{"formula": "Li8Ba3Ca3Si4N12", "sg": "P2", "xc": "r2SCAN", "r2SCAN electronic dielectric constant": 4.99}
{"formula": "triclinic Cs2In2Te6O16", "sg": "P-1", "xc": "r2SCAN", "r2SCAN electronic dielectric constant": 3.51}
{"formula": "orthorhombic ordered Ba0.5Sr0.5PbO3", "sg": "Pmc2_1", "xc": "r2SCAN", "r2SCAN electronic dielectric constant": 6.22}
{"formula": "Mg3Hf4Co4Cu3Sb7", "sg": "R3", "xc": "r2SCAN", "r2SCAN electronic dielectric constant": 20.31}
{"formula": "Ti3SnO7", "sg": "P21/m", "xc": "r2SCAN", "r2SCAN electronic dielectric constant": 6.27}
{"formula": "orthorhombic Al2Mg3Si6O18", "sg": "Cccm", "xc": "r2SCAN", "r2SCAN electronic dielectric constant": 2.34}
{"formula": "Be2Si2AsP3", "sg": "C2", "xc": "r2SCAN", "r2SCAN electronic dielectric constant": 8.93}
{"formula": "trigonal ordered Ra2BaHf2.5Ti0.5O9", "sg": "P-3m1", "xc": "r2SCAN", "r2SCAN electronic dielectric constant": 4.61}
{"formula": "HgSn(BO3)2", "sg": "R-3", "xc": "r2SCAN", "r2SCAN electronic dielectric constant": 3.75}
{"formula": "monoclinic Ca2Si5N8", "sg": "Cc", "xc": "r2SCAN", "r2SCAN electronic dielectric constant": 4.06}
{"formula": "orthorhombic Sb3AsS6", "sg": "Pmc2_1", "xc": "r2SCAN", "r2SCAN electronic dielectric constant": 11.48}